DFT results

formula	space group	method	result
Nb2RuAl3	P63/mmc	MACE-MPA-0 (machine-learned potential)	volume of the unit cell (Z = 2) 190.4 Å³
K2MgSnTe4	I-42m	vdW-DF2	unit cell volume (16 atoms) 604.2 Å³
KGaH4	Pnma	r²SCAN	unit cell volume 355.4 Å³; number of atoms in the cell 24
Sr3NbZr2O9	P4/mmm	GGA-PBEsol	unit-cell volume 205.5 Å³; number of formula units Z 1
Sr4Sb2S	I4/mmm, No. 139	HSE	unit cell volume (14 atoms) 515.3 Å³
RuRhPt4Al6	I4/mmm	vdW-DF3-opt1	unit cell volume 340.8 Å³; number of atoms in the cell 24
Ca2Ag2SeTeF2	P4mm, No. 99	r²SCAN+rVV10	volume of the conventional unit cell (Z = 1) 153.8 Å³
RaPbCl6	R-3, No. 148	r²SCAN+rVV10	cell volume (hexagonal axes) 650.9 Å³; number of formula units Z 3